Li2Cd3SnP4 (I-42m) | r2SCAN+rVV10 | binding energy of a hydrogen-like donor 4.6 meV | orbital radius of a hydrogen-like donor 97.2 Å | static permittivity that screens a point charge 16.0
monoclinic O6Si2Sn (C2/c, no. 15) | r²SCAN | binding energy of a hydrogen-like donor 209.0 meV | orbital radius of a hydrogen-like donor 5.4 Å | static permittivity that screens a point charge 6.6